Simulation summary

r2SCAN+rVV10 gives RbLiPr2S4 (Cmcm, No. 63) an electron effective mass along a of 0.30 m₀, an electron mass parallel to the b-axis of 0.77 m₀ and an effective mass of electrons along the crystallographic c axis of 1.9 m₀. r²SCAN predicts that SrDyIO6 (P-31c) has an in-plane (ab) electron effective mass of 0.64 m₀ and an effective mass of electrons along the crystallographic c axis of 0.90 m₀. r2SCAN+rVV10 predicts that Ca3HoSb3 (Cc, No. 9) has an electron mass in a direction 17° away from the perpendicular to the b–c plane of 1.1 m₀, an electron mass parallel to the b-axis of 1.1 m₀ and an electron effective mass along a direction 17° from [001] of 1.9 m₀. r²SCAN gives LaY(AsO4)2 (I-4, No. 82) an in-plane (ab) electron effective mass of 0.61 m₀ and an effective mass of electrons along the crystallographic c axis of 0.68 m₀. r²SCAN gives lutetium orthovanadate (P4/nbm, No. 125) an in-plane (ab) electron effective mass of 2.2 m₀ and an effective mass of electrons along the crystallographic c axis of 1.3 m₀. r2SCAN+rVV10 predicts that C6H6CuIN2O (P21/c) has an electron effective mass along a of 3.6 m₀ and an electron mass parallel to the b-axis of 4.7 m₀. r²SCAN predicts that Tb(SeO3)F (P21/m) has an electron mass in a direction 26° away from the perpendicular to the b–c plane of 1.4 m₀, an electron mass parallel to the b-axis of 1.5 m₀ and a conduction-band effective mass at 6° from [10−1] of 4.6 m₀. r2SCAN+rVV10 predicts that FrTl3Br4 (Cmmm) has an effective mass of electrons along the crystallographic c axis of 0.31 m₀, an electron effective mass along a of 0.32 m₀ and an electron mass parallel to the b-axis of 1.6 m₀.